DFT results

Al (Fm-3m) by DFT-r2SCAN → unit cell volume (4 atoms) 63.64 Å³
Al<sub>9</sub>NbTaW (Fmm2) by r²SCAN+SOC → unit cell volume (Z = 4) 738.8 Å³
NaSr2RhO6 (P21) by DFT-r2SCAN → unit cell volume (20 atoms) 272.2 Å³, volume per atom 13.61 Å³
In<sub>2</sub>AsP (P4/mmm) by PET-OMAD-S (machine-learned potential) → unit cell volume (4 atoms) 85.93 Å³
MoCa<sub>2</sub>O<sub>5</sub> (C2) by SevenNet-0 (machine-learned potential) → unit cell volume 249.6 Å³, number of atoms in the cell 16
AlTa<sub>2</sub>W (P4<sub>2</sub>/mmc) by r²SCAN-L → unit cell volume (8 atoms) 133.8 Å³
Cu4SiS4 (Pa-3) by DFT-r2SCAN → unit cell volume 1236 Å³, number of atoms in the cell 72
Ag<sub>8</sub>Cr (I4/mmm) by HSEsol → unit cell volume (Z = 2) 303.3 Å³, volume per atom 16.85 Å³
Fe<sub>10</sub>SiGe (C2/m) by SevenNet-l3i5 (machine-learned potential) → unit cell volume (24 atoms) 274.0 Å³
W<sub>7</sub>Ag<sub>26</sub>O<sub>34</sub> (P2) by DFT-HSE06 → unit cell volume (Z = 1) 1061 Å³
LiCuAl2S4 (I-4) by MS0 → unit cell volume 302.2 Å³, number of formula units Z 2, volume per atom 18.89 Å³
Cd<sub>4</sub>SeS<sub>3</sub> (Pm-3m) by revTPSS → unit cell volume 167.8 Å³, number of formula units Z 1, volume per atom 20.98 Å³